DFT results

Calculations on MgNa2SnS4 (I-4) with PBEsol (remark: doubtful: it relaxed to a cell whose proportions differ from the given one's by over 8%) yield a unit cell volume of 402.0 Å³ and a number of formula units Z of 2. Calculations on C18H12ClN2O2Rh (P-1) with r2SCAN+rVV10 yield a unit cell volume of 802.8 Å³ and a number of atoms in the cell of 72. With rev-vdW-DF2, we obtain for AlVSe4 (P2/m) a cell volume of 128.0 Å³ and a number of atoms in the cell of 6. With PET-OMat-S (machine-learned potential), we obtain for HfZr2O6 (C2) a volume of the conventional unit cell (18 atoms) of 455.7 Å³ and a volume per atom of 25.32 Å³. With PBEsol, we obtain for Mg2SiGeAs4 (I-4) a volume of the unit cell of 383.1 Å³, a number of formula units Z of 2 and a volume per atom of 23.94 Å³. With PBEsol, we obtain for BaCaZr2O6 (Amm2) a volume of the conventional unit cell of 286.4 Å³, a number of formula units Z of 2 and a volume per atom of 14.32 Å³. With PBEsol, we obtain for InTaO2 (R-3m) a volume of the unit cell (hexagonal axes) of 181.3 Å³ and a number of atoms in the cell of 12. Calculations on LaGa2 (P6/mmm) with r2SCAN yield a volume of the conventional unit cell (3 atoms) of 71.76 Å³.